{"compound": "TaCrPt6", "space_group": "P4/mmm", "method": "r2SCAN meta-GGA", "Fermi-level density of states [per eV per atom]": 0.62}
{"compound": "Pu2Ir3Al", "space_group": "R-3m", "method": "r2SCAN meta-GGA", "Fermi-level density of states [per eV per atom]": 0.92}
{"compound": "Sc2HfTe4", "space_group": "C2/m", "method": "r2SCAN+rVV10", "Fermi-level density of states [per eV per atom]": 0.23}
{"compound": "CoRh3", "space_group": "Imm2", "method": "r2SCAN meta-GGA", "Fermi-level density of states [per eV per atom]": 1.03}
{"compound": "Ti2VGa3", "space_group": "Immm", "method": "r2SCAN meta-GGA", "Fermi-level density of states [per eV per atom]": 0.50}
{"compound": "Y3Pd5Al", "space_group": "Imma", "method": "r2SCAN meta-GGA", "Fermi-level density of states [per eV per atom]": 0.54}
{"compound": "RhAuSn4", "space_group": "P4/mmm", "method": "r2SCAN meta-GGA", "Fermi-level density of states [per eV per atom]": 0.33}
{"compound": "La3SnO", "space_group": "Cmmm", "method": "r2SCAN+rVV10", "Fermi-level density of states [per eV per atom]": 0.71}
{"compound": "Ag3Au12Al", "space_group": "P4/mmm", "method": "r2SCAN meta-GGA", "Fermi-level density of states [per eV per atom]": 0.29}
{"compound": "Y7Mg2Co2", "space_group": "Imm2", "method": "r2SCAN meta-GGA", "Fermi-level density of states [per eV per atom]": 0.74}
{"compound": "Zr4Ta3", "space_group": "P6/mmm", "method": "r2SCAN meta-GGA", "Fermi-level density of states [per eV per atom]": 1.29}
{"compound": "Ca2Cu3Si5", "space_group": "Ibam", "method": "r2SCAN meta-GGA", "Fermi-level density of states [per eV per atom]": 0.22}